r2SCAN, harmonic, at constant volume gives holmium digallide (HoGa2) [No. 191] a harmonic vibrational heat capacity at 298 K calculated with r2SCAN of 71.4 J/(mol K). r2SCAN, harmonic, at constant volume predicts that C15 Ni2Ca [No. 227] has a harmonic vibrational heat capacity at 298 K calculated with r2SCAN of 70.5 J/(mol K).